Simulation summary

According to r²SCAN, GaNi2ScCa (Imm2) has a n(Sc 3d) per atom summed over filled states of 1.8, a band center ε_3d − E_F of occupied Sc states of -1.81 eV, a n(Ni 3d) per atom summed over filled states of 8.9, a band center ε_3d − E_F of occupied Ni states of -1.90 eV, a n(Ga 4s) per atom summed over filled states of 1.4 and a band center ε_4s − E_F of occupied Ga states of -6.82 eV.